Calculated properties

rhombohedral Bi<sub>2</sub>GeTe<sub>4</sub> (0001) on top of hexagonal aluminum nitride (11-20); r²SCAN+rVV10 with HSE06 band edges; valence band lineup (Bi<sub>2</sub>GeTe<sub>4</sub> measured from AlN) 1.29 eV
P63/mmc CaIn2P2(0001) on Fm-3m Rb2Te(111); r²SCAN+rVV10 with HSE06 band edges; valence band lineup (CaIn<sub>2</sub>P<sub>2</sub> measured from Rb<sub>2</sub>Te) 2.52 eV; conduction band lineup (CaIn<sub>2</sub>P<sub>2</sub> measured from Rb<sub>2</sub>Te) 1.15 eV
cubic boron phosphide (110) on top of silicon carbide (110) (F-43m); r²SCAN+rVV10; valence band lineup (BP measured from SiC) 1.50 eV
Fm-3m NaCl(100) on Fd-3m MgSc2S4(100); r²SCAN+rVV10 with HSE06 band edges; valence band lineup (NaCl measured from MgSc<sub>2</sub>S<sub>4</sub>) -1.52 eV; conduction band lineup (NaCl measured from MgSc<sub>2</sub>S<sub>4</sub>) 2.56 eV
orthorhombic copper antimony disulfide (001) on top of monoclinic strontium metaniobate (011); r²SCAN+rVV10 with HSE06 band edges; valence band lineup (CuSbS<sub>2</sub> measured from SrNb<sub>2</sub>O<sub>6</sub>) 1.36 eV; conduction band lineup (CuSbS<sub>2</sub> measured from SrNb<sub>2</sub>O<sub>6</sub>) -1.51 eV
tetragonal Ba<sub>2</sub>HfS<sub>4</sub> (110) on top of hexagonal tungsten diselenide (0001); r²SCAN+rVV10 with HSE06 band edges; valence band lineup (Ba<sub>2</sub>HfS<sub>4</sub> measured from WSe<sub>2</sub>) -1.08 eV; conduction band lineup (Ba<sub>2</sub>HfS<sub>4</sub> measured from WSe<sub>2</sub>) -0.874 eV
orthorhombic platinum tetrafluoride (010) on top of hexagonal molybdenum ditelluride (0001); r²SCAN+rVV10 with HSE06 band edges; valence band lineup (PtF<sub>4</sub> measured from MoTe<sub>2</sub>) -1.98 eV; conduction band lineup (PtF<sub>4</sub> measured from MoTe<sub>2</sub>) 0.118 eV
tetragonal cadmium germanium arsenide (110) on top of tetragonal zinc tin arsenide (110); HSE06 (remark: not checked against measurements); valence band lineup (CdGeAs<sub>2</sub> measured from ZnSnAs<sub>2</sub>) -0.04 eV; conduction band lineup (CdGeAs<sub>2</sub> measured from ZnSnAs<sub>2</sub>) -0.24 eV